First-principles data

Task: estimate the mBEEF result for Cs2NaScCl6 double perovskite [Fm-3m] (remark: doubtful: the result may have an error that comes from the set-up or the analysis).
Answer: mean electron effective mass 4.02 electron masses

Task: estimate the r²SCAN+rVV10 result for SbOCl [C2/m].
Answer: distance to the next valence band 1.15 eV